Computed values

[r2SCAN] B6Nb2Ti2V [Cmmm]: Ti 3d partial density of states at the Fermi level per eV per Ti atom = 0.36, Nb 4d partial density of states at the Fermi level per eV per Nb atom = 0.35, V 3d partial density of states at the Fermi level per eV per V atom = 0.56, B 2p partial density of states at the Fermi level per eV per B atom = 0.035
[PBEsol+DMFT] MgY2CrB [P4/mmm]: largest long-lived d-shell local moment in the paramagnetic state = 3.051 μ_B, instantaneous d-shell moment (maximum over sites) = 3.387 μ_B
[r2SCAN+rVV10 with HSE06 band edges] rock-salt MgO (100) on a tetragonal Ba2PbO4 (001) substrate: valence band discontinuity ΔE_v (positive if higher in MgO) = -0.0213 eV, conduction band discontinuity ΔE_c (positive if higher in MgO) = 4.26 eV
[r2SCAN+rVV10] non-crystalline Al19.2Si19.2O49.8N11.7 (remark: a learned potential made the glass): phonon heat capacity C_v(500 K) in the harmonic approximation = 0.989 J/g·K, phonon heat capacity C_v(600 K) in the harmonic approximation = 1.05 J/g·K
[r2SCAN+rVV10] non-crystalline Si21.5B16.3O51.6N10.6 (remark: a learned potential made the glass): v_L = 6.11 km s⁻¹, transverse speed of sound = 3.49 km s⁻¹
[r2SCAN] Al3Au2Hf2IrTi [Amm2]: density of states at the Fermi level with spin-orbit coupling = 0.49 per eV per atom
[r2SCAN] Cd2S3Zn [Imm2], evaluated at temperature T = 300 K: 3rd-order/2nd-order force ratio in percent for thermal displacements with classical statistics = 22, percentage of the inverse lifetime of heat-carrying phonons due to four-phonon collisions = 25, Wigner coherence term as a percentage of total κ_L = 1
[r2SCAN] Bi2Pd9Sc [P4/mmm]: average partial charge on scandium by Bader partitioning = 1.68 e, average partial charge on palladium by Bader partitioning = -0.34 e, average partial charge on bismuth by Bader partitioning = 0.67 e